First-principles data

Within r2SCAN+SOC, electrons in HgCd3Se4 in P-43m (remark: The undoped crystal's own electrons and holes change the coefficient by 10 μV/K or more up to 10¹⁸ per cm³ at 900 K, and the second set's often at heavier doping and lower temperature too. Those values hang on the gap, and on giving electrons and holes the same relaxation time. r2SCAN usually makes a gap too narrow. HSE06 gives these bands a gap of 0.94 eV) is found to have a Seebeck coefficient at 600 K and a carrier concentration of 1e+18 cm⁻³ of -245 uV/K and a Seebeck coefficient at 600 K and a carrier concentration of 1e+19 cm⁻³ of -99 uV/K. Holes in Ca3MgO4 in Pmmm was studied in HSE06+SOC, where its Seebeck coefficient at 600 K and a carrier concentration of 1e+18 cm⁻³ equals 743 uV/K, its Seebeck coefficient at 600 K and a carrier concentration of 1e+19 cm⁻³ equals 545 uV/K, its Seebeck coefficient at 600 K and a carrier concentration of 1e+20 cm⁻³ equals 349 uV/K and its Seebeck coefficient at 600 K and a carrier concentration of 1e+21 cm⁻³ equals 170 uV/K. Within r2SCAN+SOC, conduction-band electrons in Sr3Al3N5 in P-1 is found to have a Seebeck coefficient at 600 K and a carrier concentration of 1e+18 cm⁻³ of -449 uV/K, a Seebeck coefficient at 600 K and a carrier concentration of 1e+19 cm⁻³ of -256 uV/K, a Seebeck coefficient at 600 K and a carrier concentration of 1e+20 cm⁻³ of -99 uV/K and a Seebeck coefficient at 600 K and a carrier concentration of 1e+21 cm⁻³ of -46 uV/K. Within r2SCAN+SOC, conduction-band electrons in α-BaTi(PO4)2 is found to have a Seebeck coefficient at 600 K and a carrier concentration of 1e+18 cm⁻³ of -770 uV/K, a Seebeck coefficient at 600 K and a carrier concentration of 1e+19 cm⁻³ of -571 uV/K, a Seebeck coefficient at 600 K and a carrier concentration of 1e+20 cm⁻³ of -372 uV/K and a Seebeck coefficient at 600 K and a carrier concentration of 1e+21 cm⁻³ of -169 uV/K. Electrons in ZrF4 in P21/c was studied in HSE06+SOC, where its Seebeck coefficient at 600 K and a carrier concentration of 1e+18 cm⁻³ equals -720 uV/K, its Seebeck coefficient at 600 K and a carrier concentration of 1e+19 cm⁻³ equals -522 uV/K, its Seebeck coefficient at 600 K and a carrier concentration of 1e+20 cm⁻³ equals -325 uV/K and its Seebeck coefficient at 600 K and a carrier concentration of 1e+21 cm⁻³ equals -144 uV/K. Mobile holes (h⁺) in K2Cu2GeS4 in P2/c was studied in r2SCAN+SOC, where its Seebeck coefficient at 600 K and a carrier concentration of 1e+18 cm⁻³ equals 792 uV/K, its Seebeck coefficient at 600 K and a carrier concentration of 1e+19 cm⁻³ equals 594 uV/K, its Seebeck coefficient at 600 K and a carrier concentration of 1e+20 cm⁻³ equals 396 uV/K and its Seebeck coefficient at 600 K and a carrier concentration of 1e+21 cm⁻³ equals 196 uV/K. Electrons in alpha-SnSe in Pnma was studied in HSE06+SOC, where its Seebeck coefficient at 600 K and a carrier concentration of 1e+18 cm⁻³ equals -490 uV/K, its Seebeck coefficient at 600 K and a carrier concentration of 1e+19 cm⁻³ equals -299 uV/K, its Seebeck coefficient at 600 K and a carrier concentration of 1e+20 cm⁻³ equals -166 uV/K and its Seebeck coefficient at 600 K and a carrier concentration of 1e+21 cm⁻³ equals -69 uV/K. Conduction-band electrons in MgZn4O5 in P3m1 was studied in r2SCAN+SOC, where its Seebeck coefficient at 600 K and a carrier concentration of 1e+18 cm⁻³ equals -408 uV/K, its Seebeck coefficient at 600 K and a carrier concentration of 1e+19 cm⁻³ equals -216 uV/K and its Seebeck coefficient at 600 K and a carrier concentration of 1e+20 cm⁻³ equals -57 uV/K.